Simulation summary

Calculations on Heusler Ru$_{2}$MnGa with rev-vdW-DF2 (remark: not the ground state) yield a total magnetic moment per atom of 0.54 μ_B/atom. With PET-OMat-S (machine-learned potential), we obtain for HfTaNi$_{6}$ (space group P$\bar{6}$m2, No. 187) a c$_{44}$ of 72.07 GPa, a ν$_{H}$ of 0.314, a longitudinal wave speed c$_{L}$ in a polycrystal of 5.228 km s⁻¹, an aggregate shear-wave velocity V$_{S}$ of 2.724 km s⁻¹ and a Debye temperature from elastic constants of 390.7 K. Calculations on Mn$_{3}$FeAl$_{4}$ (space group P4/mmm, No. 123) ((110) biaxial strain, ε = +1.5%) with DFT (PBEsol) yield a cell parameter a of 2.837 Å, a lattice parameter c of 12.38 Å, a crystallographic density D$_{x}$ of 5.479 g/cm3, an average distance from each atom to its closest neighbor of 2.493 Å, a shortest Mn–X distance (X in the first shell) of 2.539 Å and an out-of-plane strain normal to (110) of -1.045 %. Calculations on BaCa$_{2}$LaCo (space group P4/mmm, No. 123) with r2SCAN meta-GGA yield a total magnetic moment per atom of 0.13 μ_B/atom. Calculations on IrTaO$_{4}$ (space group I4$_{1}$md, No. 109) with r2SCAN meta-GGA yield an average phonon frequency of the Ir atoms of 189 cm-1, an average phonon frequency of the Ta atoms of 167 cm-1 and an average phonon frequency of the O atoms of 496 cm-1. With r2SCAN meta-GGA, we obtain for La$_{5}$Cu$_{2}$Au$_{3}$Al$_{15}$ (space group I4mm, No. 107) a computed energy gap of 0.00 eV. Calculations on amorphous 32.1Al$_{2}$O$_{3}$-50.7SiO$_{2}$-17.2Y$_{2}$O$_{3}$ (mol%) with r2SCAN+rVV10 (remark: a learned potential made the glass; this method failed its lab check; its conductivities tend to be low) yield a κ$_{AF}$(300 K) of 0.937 W/m·K and an α(300 K) of 0.431 mm²/s. Calculations on Rb$_{3}$Co(CN)$_{6}$ (rubidium hexacyanocobaltate(III)) (space group P2$_{1}$/c, No. 14) with r2SCAN meta-GGA (remark: without LO-TO splitting) yield a highest optical phonon frequency at Γ of 2206 cm-1. Calculations on Rh$_{6}$Zn$_{5}$Sb (space group Immm, No. 71) with r2SCAN meta-GGA yield an elastic tensor component C$_{11}$ of 324 GPa, an elastic tensor component C$_{12}$ of 152 GPa, an elastic tensor component C$_{13}$ of 111 GPa, an elastic tensor component C$_{22}$ of 278 GPa, an elastic tensor component C$_{23}$ of 150 GPa and an elastic tensor component C$_{33}$ of 318 GPa. Calculations on La$_{5}$In$_{2}$Bi (space group I4/mcm, No. 140) with r2SCAN meta-GGA yield a total spin magnetic moment with spin-orbit coupling of 0.12 μB per formula unit. Calculations on hole carriers in monazite-type calcium sulphate (space group P2$_{1}$/c, No. 14) with HSE06 + SOC (remark: The holes are so heavy that they may hop rather than move in bands, which the calculation assumes) yield a (S²σ/τ)_max at T = 300 K of 11 ×10¹⁰ W/(m K² s), a (S²σ/τ)_max at T = 600 K of 14 ×10¹⁰ W/(m K² s) and a (S²σ/τ)_max at T = 900 K of 14 ×10¹⁰ W/(m K² s). With r2SCAN with HSE06 band edges, we obtain for the Zr vacancy (V$_{\mathrm{Zr}}$) in Ca$_{3}$HfZr$_{2}$N$_{6}$ (space group C2/m, No. 12) (remark: further charges may be stable) a (+2/-3) defect level above the top of the valence band of 0.85 eV, a (+2/-3) defect level below the bottom of the conduction band of 0.56 eV, a (-3/-4) defect level above the top of the valence band of 0.86 eV and a (-3/-4) defect level below the bottom of the conduction band of 0.55 eV. With HSE06 hybrid DFT, we obtain for RuBi$_{2}$ (space group Fm$\bar{3}$m, No. 225) a computed energy gap of 0.00 eV. Calculations on LaCeO$_{2}$S (space group P3m1, No. 156) with r2SCAN meta-GGA yield a magnetic moment on the cerium atom of 0.91 μ_B. Calculations on Nb$_{5}$Cu (space group Cmmm, No. 65) (in the V$_{5}$Cu lattice) with r2SCAN meta-GGA (remark: without LO-TO splitting) yield a highest optical phonon frequency at Γ of 350 cm-1. Calculations on Ca2Rh12Si7 (space group P-6) with r2SCAN meta-GGA yield a ħω_p of 1.96 eV, a root-mean-square Fermi velocity of 2.13 ×10⁵ m/s, a ρλ of 30.8 ×10⁻¹⁶ Ω m², a lowest plasma frequency ω$_{p}$ of 1.77 eV, a largest principal value of ω$_{p}$ of 2.30 eV and a resistivity × MFP along the best axis of 19.8 ×10⁻¹⁶ Ω m².